Calculated properties

marcasite-type NiSb2(010)/triclinic Nb2Se9(010) junction by r2SCAN+rVV10 => shortest distance across 2.32 Å, interface dipole -0.422 eV
cubic GaP(100)/orthorhombic BiInO3(100) junction by r2SCAN+rVV10 => shortest distance across 1.63 Å
cubic Co2MnSi(110)/hexagonal LiO(11-20) junction by r2SCAN+rVV10 => shortest distance across 1.84 Å, interface dipole 1.67 eV
cubic MgAl2O4(100)/tetragonal Cu2ZnSnSe4(001) junction, fit 2 by r2SCAN+rVV10 => shortest distance across 1.99 Å
cubic C(110)/tetragonal NbO2(100) junction by r2SCAN+rVV10 => shortest distance across 1.41 Å
fcc Co(111)/hexagonal BN(0001) junction by r2SCAN+rVV10 => shortest distance across 2.16 Å, interface dipole 1.70 eV
Fm-3m Cu(111) on P-3m1 SnS2(0001) by r2SCAN+rVV10 => shortest distance across 2.18 Å, interface dipole -0.221 eV
Pnnm PtGe2(110) on Pnma LaInO3(001) by r2SCAN+rVV10 => shortest distance across 1.85 Å, interface dipole 0.531 eV
Im-3m Ta(110) on P4mm BaTiO3(110) by r2SCAN+rVV10 => shortest distance across 2.08 Å, interface dipole 1.32 eV
Fm-3m Ca(100) on P4/nmm SnO(001) by r2SCAN+rVV10 => shortest distance across 3.64 Å, interface dipole -1.26 eV
delafossite PtCoO2(0001)/wurtz-stannite Cu2HgSiS4(010) junction by r2SCAN+rVV10 => shortest distance across 2.24 Å, interface dipole 0.20 eV
Pmmn Cu3Al(001) on I-42d ZnSiAs2(110) by r2SCAN+rVV10 => shortest distance across 2.26 Å, interface dipole 0.202 eV